DFT results

We ran DFT-r2SCAN on Y2Sc3Si4 (Pnma) and found that its E_hull is 0.0 meV per atom, its crystal binding energy relative to isolated atoms is 5.23 eV atom⁻¹, its DOS(EF) is 0.79 per eV per atom, its unrenormalised electronic heat capacity coefficient is 16.83 mJ/(mol K²) and its mass density is 3.85 g/cm3. When La₂Pt₂GeAs (P-6m2) is calculated with DFT-r2SCAN, the E_hull is 15 meV per atom, the crystal binding energy relative to isolated atoms is 5.66 eV atom⁻¹, the DOS(EF) is 0.48 per eV per atom, the unrenormalised electronic heat capacity coefficient is 6.84 mJ/(mol K²), the mass density is 9.90 g/cm3 and the energy of formation including the spin-orbit interaction is -1.313 eV atom⁻¹. When LaPdAlSi₂ (I-4m2) is calculated with DFT-r2SCAN, the E_hull is 16 meV per atom, the crystal binding energy relative to isolated atoms is 4.98 eV atom⁻¹, the DOS(EF) is 0.24 per eV per atom, the unrenormalised electronic heat capacity coefficient is 2.85 mJ/(mol K²) and the mass density is 5.94 g/cm3. When CeNi2Al3 (P6/mmm) is calculated with DFT-r2SCAN, the E_hull is 13 meV per atom, the crystal binding energy relative to isolated atoms is 4.62 eV atom⁻¹, the DOS(EF) is 0.66 per eV per atom, the unrenormalised electronic heat capacity coefficient is 9.30 mJ/(mol K²) and the mass density is 5.82 g/cm3. When Y₂RhSi₂ (C2/m) is calculated with DFT-r2SCAN, the E_hull is 0.0 meV per atom, the crystal binding energy relative to isolated atoms is 5.64 eV atom⁻¹, the DOS(EF) is 0.40 per eV per atom, the unrenormalised electronic heat capacity coefficient is 4.70 mJ/(mol K²) and the mass density is 5.70 g/cm3. We ran DFT-r2SCAN on PdPt₂Ag (P4/mmm) and found that its E_hull is 49 meV per atom, its crystal binding energy relative to isolated atoms is 4.59 eV atom⁻¹, its DOS(EF) is 0.94 per eV per atom, its unrenormalised electronic heat capacity coefficient is 8.84 mJ/(mol K²), its mass density is 16.14 g/cm3 and its energy of formation including the spin-orbit interaction is -0.001 eV atom⁻¹. When PaSiBr (R-3m) is calculated with r2SCAN+rVV10, the E_hull is 8 meV per atom, the crystal binding energy relative to isolated atoms is 5.40 eV atom⁻¹, the DOS(EF) is 0.49 per eV per atom, the unrenormalised electronic heat capacity coefficient is 3.48 mJ/(mol K²), the mass density is 7.52 g/cm3 and the energy of formation including the spin-orbit interaction is -1.010 eV atom⁻¹. When SrAgZnSi2 (I-4m2) is calculated with DFT-r2SCAN, the E_hull is 0.0 meV per atom, the crystal binding energy relative to isolated atoms is 3.44 eV atom⁻¹, the DOS(EF) is 0.22 per eV per atom, the unrenormalised electronic heat capacity coefficient is 2.55 mJ/(mol K²) and the mass density is 5.38 g/cm3. We ran DFT-r2SCAN on NdFe2Si2 (I4/mmm) and found that its E_hull is 0.0 meV per atom, its DOS(EF) is 0.28 per eV per atom, its unrenormalised electronic heat capacity coefficient is 3.30 mJ/(mol K²), its mass density is 6.29 g/cm3 and its net magnetisation without the 4f contribution is 5.09 μB per formula unit. When TiIrPtAl (I-4m2) is calculated with DFT-r2SCAN, the E_hull is 8 meV per atom, the crystal binding energy relative to isolated atoms is 6.33 eV atom⁻¹, the DOS(EF) is 0.13 per eV per atom, the unrenormalised electronic heat capacity coefficient is 1.24 mJ/(mol K²), the mass density is 13.19 g/cm3 and the energy of formation including the spin-orbit interaction is -1.043 eV atom⁻¹. When Sr₂Au₄Al₃Sn (P-4m2) is calculated with DFT-r2SCAN, the E_hull is 40 meV per atom, the crystal binding energy relative to isolated atoms is 3.79 eV atom⁻¹, the DOS(EF) is 0.35 per eV per atom, the unrenormalised electronic heat capacity coefficient is 8.3 mJ/(mol K²), the mass density is 8.74 g/cm3 and the energy of formation including the spin-orbit interaction is -0.685 eV atom⁻¹. When ordered ZrSb₀.₅P₀.₅ (P6₃/mmc) is calculated with DFT-r2SCAN, the E_hull is 0.0 meV per atom, the crystal binding energy relative to isolated atoms is 5.62 eV atom⁻¹, the DOS(EF) is 0.25 per eV per atom, the unrenormalised electronic heat capacity coefficient is 1.18 mJ/(mol K²), the mass density is 6.53 g/cm3 and the energy of formation including the spin-orbit interaction is -1.290 eV atom⁻¹.